Calculated properties

When TaCsSe5 (C2) is calculated with r²SCAN+rVV10, the magnetic moment per formula unit is 0.00 μB.
We ran r²SCAN on Rh3Ca2B (R-3m) and found that its magnetic moment per formula unit is 0.00 μB.
When PtCo2Nb (Fm-3m) is calculated with HSE03 (remark: another spin order may be lower), the magnetic moment per formula unit is 3.79 μB.
We ran r²SCAN on Mo3O6F2 (P2/m) and found that its magnetic moment per formula unit is 0.78 μB.
We ran r²SCAN+rVV10 on Zr9Sc4S24 (Cm) and found that its magnetic moment per formula unit is 0.00 μB.
We ran r²SCAN on In5AgSe8 (P-42m) and found that its magnetic moment per formula unit is 0.00 μB.
When CoSbTe (P2/m) is calculated with r²SCAN, the magnetic moment per formula unit is 0.21 μB.
We ran r²SCAN on β-Na2S2 and found that its magnetic moment per formula unit is 0.00 μB.
We ran GGA-PBEsol on Ti3HfN5 (Cmcm) and found that its magnetic moment per formula unit is 0.00 μB.
When CuMnCaAs2 (I-4m2) is calculated with r²SCAN, the magnetic moment per formula unit is 4.0 μB.
We ran PBE+D3 on As3Se4I (R3m) and found that its magnetic moment per formula unit is 0.00 μB.
When Zn4TiZr (F-43m) is calculated with SCAN+rVV10, the magnetic moment per formula unit is 2.57 μB.
We ran r²SCAN on Th5N6F2 (R-3m) and found that its magnetic moment per formula unit is 0.00 μB.
We ran r²SCAN+rVV10 on OsCuKCl6 (C2) and found that its magnetic moment per formula unit is 2.00 μB.
We ran HSE06 on BiFePbSrO6 (F-43m) (remark: not the ground state) and found that its magnetic moment per formula unit is 5.0 μB.
When Ni2Zn2OF6 (Fd-3m) is calculated with r²SCAN, the magnetic moment per formula unit is 0.00 μB.